Computed values

formula & space group & functional & remark & result \\
\hline
ZnCu$_2$La & R-3m, rhombohedral & r2SCAN & - & energy above the convex hull 19 meV atom⁻¹; crystal binding energy relative to isolated atoms 3.53 eV per atom; D(E$_F$) 0.62 per eV per atom; bare electronic specific heat coefficient γ 5.88 mJ/(mol K²); mass density 7.13 g/cm3 \\
Ti$_2$Zr$_3$Si$_3$ & P6$_3$/mcm, hexagonal & r2SCAN+DMFT at 600 K with a fixed double counting & - & percentage of magnetic-ion-derived states at the poorer edge of the DMFT gap E$_g$, reported as 0 if E$_g$ is zero or set by a wide band 0.00 %; electronic heat capacity coefficient by DMFT 9.28 mJ/(mol K²) \\
ordered InTe$_{0.5}$S$_{2.5}$ & P-1, triclinic & PET-MAD, harmonic, on a structure that the potential relaxed and DFT didn't & - & upper-to-lower edge frequency ratio of the lowest phonon band gap (machine-learning potential, 1 if no gap) 1.02; zero-point energy from a machine-learned potential 33.8 meV atom⁻¹; vibrational entropy at 298 K by a learned potential 134.8 J/(mol K) \\
Si$_{31.3}$Ba$_{3.1}$O$_{65.6}$ glass & - & r2SCAN+rVV10 & a learned potential made the glass & lattice vibrational entropy at 300 K 1.84 k_B per atom; zero-point energy 101 meV atom⁻¹ \\
Ag3Co2Br8 & C2/m & r2SCAN+U+rVV10 & - & energy above the convex hull 57 meV atom⁻¹; D(E$_F$) 0.57 per eV per atom; bare electronic specific heat coefficient γ 17.4 mJ/(mol K²); mass density 5.19 g/cm3 \\
YTlTe$_2$ & R-3m, rhombohedral & r2SCAN+rVV10 & - & Cv (T = 50 K) 60.0 J/(mol K); Cv (T = 100 K) 85.2 J/(mol K); Cv (T = 200 K) 95.6 J/(mol K); Cv (T = 298 K) 98.0 J/(mol K); Cv (T = 600 K) 99.2 J/(mol K); Cv (T = 1000 K) 99.6 J/(mol K) \\
PtCu$_4$O$_5$ & P2/m, monoclinic & r2SCAN & - & energy above the convex hull 12 meV atom⁻¹; crystal binding energy relative to isolated atoms 4.27 eV per atom; D(E$_F$) 0.28 per eV per atom; bare electronic specific heat coefficient γ 6.7 mJ/(mol K²); mass density 7.85 g/cm3; heat of formation with spin-orbit effects included -0.720 eV per atom \\
Co5Ni4Rh & P1 & r2SCAN & - & energy above the convex hull 41 meV atom⁻¹; crystal binding energy relative to isolated atoms 4.75 eV per atom; D(E$_F$) 0.93 per eV per atom; bare electronic specific heat coefficient γ 21.8 mJ/(mol K²); mass density 9.51 g/cm3 \\